At the r2SCAN+rVV10 level, Ge2S3 (space group C2/m) shows a lowest optical phonon frequency at Γ (imaginary shown as negative) of 62.82 cm⁻¹. At the PBEsol level, ZrV$_{2}$C$_{2}$ (space group R$\bar{3}$m) shows a lowest optical phonon frequency at Γ (imaginary shown as negative) of 146.5 cm⁻¹. At the r2SCAN level, In3Se2S2 (space group C2/m) (-1.5% biaxial strain in the (001) plane) shows a lowest optical phonon frequency at Γ (imaginary shown as negative) of 60.73 cm⁻¹. According to PBEsol, RbYS$_{2}$ (space group R$\bar{3}$m) (under an applied pressure of 0.5 GPa) has a lowest optical phonon frequency at Γ (imaginary shown as negative) of 80.22 cm⁻¹, an orientation-averaged phonon thermal conductivity at 300 K of 4.479 W/(m K), an in-plane (⊥ c) lattice thermal conductivity at 300 K of 5.044 W/(m K), a c-axis κ$_{lat}$ at 300 K of 3.349 W/(m K) and an average lattice thermal conductivity of the isotopically pure crystal at 300 K of 4.526 W/(m K). According to PBEsol, InAl3B2As6 (space group P3m1) has a lowest optical phonon frequency at Γ (imaginary shown as negative) of 35.79 cm⁻¹. According to SevenNet-0 (machine-learned potential), TaPd$_{2}$P$_{2}$ (space group P$\bar{3}$m1) has a lowest optical phonon frequency at Γ (imaginary shown as negative) of 46.65 cm⁻¹. According to PBEsol, BaScTe2F (space group P4/mmm) has a lowest optical phonon frequency at Γ (imaginary shown as negative) of 43.48 cm⁻¹ and a c-axis κ$_{lat}$ at 300 K of 7.767 W/(m K). According to MACE-MPA-0 (machine-learned potential), WAlS$_{4}$ (space group Cmmm) has a lowest optical phonon frequency at Γ (imaginary shown as negative) of -106.5 cm⁻¹. According to PBEsol, B$_{5}$P$_{4}$Sb (space group Imm2) has a lowest optical phonon frequency at Γ (imaginary shown as negative) of 140.3 cm⁻¹. At the r2SCAN level, SrBiPO6 (space group P312) (on the lattice of BaBiPO6) shows a lowest optical phonon frequency at Γ (imaginary shown as negative) of 88.60 cm⁻¹, an average high-frequency dielectric constant of 3.874 and an orientationally averaged refractive index in the long-wavelength limit of 1.968. According to Stillinger-Weber (force field), Cd$_{3}$Hg$_{2}$Zn$_{3}$S$_{8}$ (space group P3m1) has a lowest optical phonon frequency at Γ (imaginary shown as negative) of 26.36 cm⁻¹. At the SevenNet-0 (machine-learned potential) level, Mo$_{6}$B$_{3}$C (space group Amm2) ((001) plane strained biaxially by -1%) shows a lowest optical phonon frequency at Γ (imaginary shown as negative) of -96.19 cm⁻¹. According to PBEsol, YCuAu$_{4}$ (space group R3m) has a lowest optical phonon frequency at Γ (imaginary shown as negative) of 34.19 cm⁻¹, an ab-plane electron-phonon resistivity at 300 K of 52.89 μΩ cm, a phonon-limited resistivity along the c axis at 300 K of 44.74 μΩ cm, an electron-phonon coupling constant λ of 0.501 and an electron mean free path λ (300 K) of 4.532 nm. According to PBEsol, InGaPSb (space group P3m1) ((0001) plane strained biaxially by -3%) has a lowest optical phonon frequency at Γ (imaginary shown as negative) of 27.49 cm⁻¹. At the PBEsol level, CdZn$_{3}$Te$_{4}$ (space group P$\bar{4}$m2) shows a lowest optical phonon frequency at Γ (imaginary shown as negative) of 36.72 cm⁻¹. At the r2SCAN level, In$_{2}$Al$_{5}$As$_{4}$Sb$_{3}$ (space group R3m) shows a lowest optical phonon frequency at Γ (imaginary shown as negative) of 26.85 cm⁻¹. At the GAM level, In$_{3}$GaN$_{2}$As$_{2}$ (space group Cm) ((010) plane strained biaxially by +1%, remaining dimensions unchanged) shows a lowest optical phonon frequency at Γ (imaginary shown as negative) of 54.71 cm⁻¹. According to PBEsol, InAl2AsBi2 (space group P3m1) (on the lattice of InAl2AsSb2) has a lowest optical phonon frequency at Γ (imaginary shown as negative) of 15.36 cm⁻¹. At the PBEsol level, In$_{3}$P$_{2}$Sb (space group I$\bar{4}$m2) (under an applied pressure of 3 GPa) shows a lowest optical phonon frequency at Γ (imaginary shown as negative) of 34.85 cm⁻¹, an orientation-averaged phonon thermal conductivity at 300 K of 9.334 W/(m K), an in-plane (⊥ c) lattice thermal conductivity at 300 K of 11.04 W/(m K) and an average lattice thermal conductivity of the isotopically pure crystal at 300 K of 9.360 W/(m K). At the HSE06+D3(BJ) level, AsSeF (space group P2$_{1}$/m) shows a lowest optical phonon frequency at Γ (imaginary shown as negative) of 60.37 cm⁻¹. At the rVV10 level, SnGe3S4 (space group Pm) (+2.4% biaxial strain in the (001) plane) shows a lowest optical phonon frequency at Γ (imaginary shown as negative) of 42.28 cm⁻¹. At the Tersoff (force field) level, ZnO (space group P3m1) (-1.2% biaxial strain in the (0001) plane) shows a lowest optical phonon frequency at Γ (imaginary shown as negative) of 23.43 cm⁻¹. At the MACE-MPA-0 (machine-learned potential) level, W$_{3}$Mo$_{3}$Al$_{2}$ (space group Pmm2) shows a lowest optical phonon frequency at Γ (imaginary shown as negative) of 104.5 cm⁻¹. At the MACE-MPA-0 (machine-learned potential) level, CoSn$_{4}$ (space group Ccce) shows a lowest optical phonon frequency at Γ (imaginary shown as negative) of 39.01 cm⁻¹.